With r²SCAN+D4, we obtain for MoTe$_{2}$ [P-6m2] a cell volume V of 85.50 Å³, a number of atoms in the cell of 3 and a volume per atom of 28.50 Å³.
Calculations on cotunnite-type PbBr2 [Pnma] with WC yield a unit cell volume of 359.2 Å³ and a number of atoms in the cell of 12.
Calculations on Mg2Be2P2S [R-3m] with r2SCAN yield a unit cell volume (hexagonal axes) of 319.6 Å³ and a number of atoms in the cell of 21.
Calculations on 3R-GaSe with PBE+D3(BJ) yield a unit-cell volume (hexagonal axes) of 293.0 Å³, a number of atoms in the cell of 12 and a volume per atom of 24.42 Å³.
Calculations on ZnAg$_{2}$SiSSe$_{3}$ [P1] with r2SCAN yield a unit cell volume of 184.9 Å³ and a number of formula units Z of 1.
With PET-OMat-S (machine-learned potential), we obtain for BiLi$_{2}$NaBr$_{6}$ [R-3] a unit cell volume (hexagonal axes) of 917.9 Å³ and a number of atoms in the cell of 30.
With r2SCAN, we obtain for V$_{2}$ThEuO$_{8}$ [I-4m2] a unit cell volume (Z = 2) of 349.7 Å³ and a volume per atom of 14.57 Å³.
Calculations on ReWSe$_{4}$ [Pmmn] with r²SCAN+D3(BJ) yield a unit cell volume (Z = 2) of 244.8 Å³ and a volume per atom of 20.40 Å³.